crystal & space group & functional & remark & K/G & v_l [km/s] & shear-wave speed c_s [km/s] & Debye velocity [km/s] & Debye temperature [K] & glass limit of κ_lat [W/(m K)] \\
\hline
hexagonal LaMn2Ir3 & P6/mmm & r2SCAN & metallic, and in good metals electrons carry most of the heat & 2.15 & 4.58 & 2.45 & 2.74 & 314 & 0.78 \\